First-principles data

CsO3Cl (P21/m) by DFT-LDA → unit cell volume 199.2 Å³, number of formula units Z 2, volume per atom 19.92 Å³
Zr3Ta3Al2 (R32, No. 155) by MACE-MPA-0 (machine-learned potential) → conventional cell volume (hexagonal axes, 24 atoms) 453.4 Å³
Ti6In2Ge (P-62m, No. 189) by r2SCAN meta-GGA → volume of the unit cell (9 atoms) 164.7 Å³, volume per atom 18.30 Å³
Pd2Sb (Pnma, No. 62) by r2SCAN meta-GGA → volume of the unit cell 211.0 Å³, number of atoms in the cell 12
Cd5HgS6 (P3m1, No. 156) by PET-OMat-S (machine-learned potential) → volume of the conventional unit cell 315.8 Å³, number of formula units Z 1
NbPt4SSe9 (P3m1) by r²SCAN+rVV10 → unit cell volume 325.3 Å³, number of formula units Z 1, volume per atom 21.69 Å³
monoclinic WP2 by PET-OMat-S (machine-learned potential) → unit cell volume 179.0 Å³, number of formula units Z 4, volume per atom 14.92 Å³
PdAl2 (Fm-3m, No. 225) by r2SCAN meta-GGA → conventional cell volume 205.2 Å³, number of formula units Z 4, volume per atom 17.10 Å³
In2Ga2P3As (Pm, No. 6) by MACE-MPA-0 (machine-learned potential) → volume of the unit cell 195.2 Å³, number of formula units Z 1
FeCoRhPt (I-4m2, No. 119) by r2SCAN meta-GGA → cell volume 106.8 Å³, number of formula units Z 2
BaHg2SnO5 (P3m1) by revPBE+D3(BJ) → unit cell volume 142.6 Å³, number of formula units Z 1
ScAuAl2 (Cmcm, No. 63) by r2SCAN meta-GGA → volume of the conventional unit cell 285.0 Å³, number of formula units Z 4, volume per atom 17.81 Å³
Na5Ca7Co4N12 (Pm) by r2SCAN meta-GGA → conventional cell volume (Z = 1) 417.2 Å³, volume per atom 14.90 Å³
Ag2In2GeSe6 (Cc, No. 9) by r²SCAN+rVV10 → unit cell volume (44 atoms) 1150 Å³
SrPbTi2O6 (I4mm, No. 107) by DFT (PBEsol) → unit cell volume (Z = 2) 241.9 Å³
BaRuO3 (P63/mmc) by r2SCAN meta-GGA → volume of the unit cell 561.2 Å³, number of atoms in the cell 40
KSbO2 (R-3m, No. 166) by RPBE → unit cell volume (hexagonal axes) 215.2 Å³, number of formula units Z 3
CoPtNi2 (C2/m, No. 12) by EAM (force field) → cell volume V 92.97 Å³, number of formula units Z 2, volume per atom 11.62 Å³
PbSnI4 (R-3m) by r²SCAN+rVV10 → unit cell volume (hexagonal axes) 749.3 Å³, number of atoms in the cell 18, volume per atom 41.63 Å³
In2BiSbSe4 (P2/m, No. 10) by PET-OMAD-S (machine-learned potential) → unit cell volume 214.5 Å³, number of atoms in the cell 8
La2Cu2Mg (P4/mbm) by PBE+D3 → unit cell volume 242.3 Å³, number of atoms in the cell 10
TaIr5 (Cmmm, No. 65) by MACE-MPA-0 (machine-learned potential) → unit-cell volume (12 atoms) 179.1 Å³
ordered Cd0.2Zn0.8S0.6Te0.4 (R3m, No. 160) by PBE+D3(BJ) → cell volume V (hexagonal axes) 725.7 Å³, number of atoms in the cell 30
SbGa3S4Te2 (Cm, No. 8) by HSE06 hybrid DFT → volume of the conventional unit cell (20 atoms) 561.5 Å³
Sr2ZnCdO2S2 (Cm, No. 8) by DFT (PBEsol) → unit cell volume 324.8 Å³, number of formula units Z 2
CdLaAuGa (F-43m) by PET-OMat-S (machine-learned potential) → cell volume 371.0 Å³, number of formula units Z 4, volume per atom 23.19 Å³
ordered KCl0.6Br0.4 (R-3m, No. 166) by PET-OMAD-S (machine-learned potential) → unit-cell volume (hexagonal axes, 30 atoms) 966.9 Å³, volume per atom 32.23 Å³
Ba2LaAl3O9 (P-3m1, No. 164) by DFT-LDA → conventional cell volume 168.4 Å³, number of formula units Z 1
LiTi2S3Cl3 (P-31m, No. 162) by rev-vdW-DF2 → unit cell volume (18 atoms) 356.6 Å³
Ti3Cd2 (R-3m, No. 166) by r2SCAN meta-GGA → unit-cell volume (hexagonal axes) 278.3 Å³, number of formula units Z 3
TiH3 (Fm-3m, No. 225) by DFT (PBE) → unit cell volume (Z = 4) 89.76 Å³, volume per atom 5.610 Å³
Ca2ZrMnBi4 (P-4m2, No. 115) by PET-OMat-S (machine-learned potential) → volume of the conventional unit cell 228.9 Å³, number of formula units Z 1, volume per atom 28.62 Å³